Computed values

Cr₂IrRh₆ (space group No. 12) was studied in r²SCAN, where its ΔE_f equals -0.10 eV per atom. Within PET-OMat-S (machine-learned potential), Ag3Cu3Sn2 (space group Pmmm) is found to have a ΔE_f of 0.07 eV per atom. lithium metaarsenate (LiAsO₃) (space group No. 15) was studied in r²SCAN, where its ΔE_f equals -1.69 eV per atom. Ru₃W (space group No. 187) was studied in r²SCAN, where its ΔE_f equals 0.08 eV per atom. Ag₂Br₄Fe (space group No. 65) was studied in HSE, where its ΔE_f equals -0.75 eV per atom. HfIrZn₁₁ (space group No. 12) was studied in r²SCAN, where its ΔE_f equals -0.17 eV per atom. Within LDA, ClLiSeZn (space group No. 160) (remark: doubtful: it includes the strain energy of another functional's geometry) is found to have a ΔE_f of -1.24 eV per atom. HfNbSi2C4 (space group P3m1) was studied in r²SCAN, where its ΔE_f equals -0.12 eV per atom. GaNb₈ (space group No. 69) was studied in SevenNet-l3i5 (machine-learned potential), where its ΔE_f equals -0.01 eV per atom. PbHgTe2 (space group C2/m) was studied in r²SCAN, where its ΔE_f equals -0.25 eV per atom. AgIn₃Mg₆ (space group No. 11) was studied in r²SCAN+rVV10, where its ΔE_f equals -0.11 eV per atom. Ba₄Hg₃Tl (space group No. 139) was studied in r²SCAN, where its ΔE_f equals -0.58 eV per atom. Within GGA-PBEsol, Al₄InN₇Y₂ (space group No. 160) is found to have a ΔE_f of -1.12 eV per atom. Within MACE-MPA-0 (machine-learned potential), Hf₄IrNi₃ (space group No. 166) is found to have a ΔE_f of -0.58 eV per atom. RhBF6 (space group P-1) was studied in r²SCAN, where its ΔE_f equals -2.38 eV per atom. Within r²SCAN, CoNi₅Rh₄ (space group No. 12) is found to have a ΔE_f of 0.01 eV per atom. Within BLYP, PbRh₁₀Sn (space group No. 12) is found to have a ΔE_f of 0.04 eV per atom. Ba₃S₄Sb₂Te₂ (space group No. 166) was studied in HSE (remark: doubtful: it includes the strain energy of another functional's geometry), where its ΔE_f equals -1.29 eV per atom. Within PET-MAD-S 1.6 (machine-learned potential), Au₂F₆Ra (space group No. 71) is found to have a ΔE_f of -2.12 eV per atom. orthorhombic magnesium silicon nitride was studied in r²SCAN, where its ΔE_f equals -1.37 eV per atom. LaMg₂Ni₂ (space group No. 12) was studied in r²SCAN, where its ΔE_f equals -0.20 eV per atom. Within r²SCAN, Zr2Ni3Al5 (space group Cmc21) is found to have a ΔE_f of -0.64 eV per atom. Ru4AuGa5 (space group P4/mmm) was studied in r²SCAN, where its ΔE_f equals -0.29 eV per atom. Br₄CsLiPb (space group No. 11) was studied in r²SCAN+rVV10, where its ΔE_f equals -1.53 eV per atom.